Computed values

[HSE06 hybrid DFT] Ag5IF4 (space group C2/m): theoretical band gap = 1.18 eV
[r2SCAN with HSE06 band edges] SmOF (space group R-3m), interstitial O, in the growth that favours it most: formation energy with Fermi level at valence band top (charge +2) = 0.57 eV, formation energy with Fermi level at valence band top (charge +1) = 1.35 eV, formation energy with Fermi level at valence band top (charge 0) = 2.31 eV, formation energy with Fermi level at valence band top (charge -1) = 4.70 eV
[r2SCAN meta-GGA] ThMgFe8B2 (space group P6/mmm): volume = 13.1 Å³ per atom
[r2SCAN meta-GGA] Cs2InAlCl6 (space group Fm-3m): r2SCAN gap without the coupling = 3.10 eV
[r2SCAN+rVV10] Zn5Te4S(010) slab (space group Imm2), Te-terminated, with Zn and Zn beneath and, on the other side, Te-terminated, with Zn and ZnS beneath: mean surface energy = 0.43 J/m², mean tensile surface stress averaged over directions = 0.5 N/m
[r2SCAN+U+rVV10] FeCl3 (space group P312), at 300 K: median free path (heat carriers) = 25 nm, median speed (heat carriers) = 2.3 km/s, median lifetime (heat carriers) = 8.9 ps
[r2SCAN+rVV10] Ba2InBiP (space group P21/m): states at Fermi level with spin-orbit coupling = 0.57 per eV per atom
[r2SCAN with HSE06 band edges] SrCu2GeSe4 (space group Ama2), Cu_Sr center, in the growth that favours it most: formation energy with Fermi level at valence band top (charge 0) = 1.76 eV, formation energy with Fermi level at valence band top (charge -1) = 1.85 eV, formation energy with Fermi level at valence band top (charge -3) = 5.55 eV
[r2SCAN meta-GGA] Ag5Zn2Al2 (space group P-1): elastic constant (C44) = 41.1 GPa, elastic constant (C55) = 25.5 GPa, elastic constant (C66) = 28.8 GPa, elastic constant (C14) = 6.9 GPa, elastic constant (C16) = -11.2 GPa
[DFT (PBEsol)] WInO4 (space group Cmmm) (remark: without LO-TO splitting): highest zone-center phonon = 786 cm⁻¹
[r2SCAN meta-GGA] Ba3Cu2In9 (space group Immm): resistivity times mean free path along worst axis = 31.6 ×10⁻¹⁶ Ω m²
[r2SCAN shifted to the HSE06 gap] Ca2NpTcN5 (space group Cmc21): theoretical onset above band gap = 0.05 eV, onset of direct absorption at 10 per μm = 1.12 eV, direct absorption at 589 nm = 20 per μm, efficiency of an ideal solar cell 0.5 μm thick by direct absorption = 30.4 %